{"compound": "Hf3 N2 O3", "space_group": "Cmcm, No. 63", "method": "r2SCAN", "E_above_hull [meV atom⁻¹]": 25, "cohesive energy [eV/atom]": 7.61, "ρ [g/cm3]": 9.10, "ΔEf with SOC [eV/atom]": -2.958}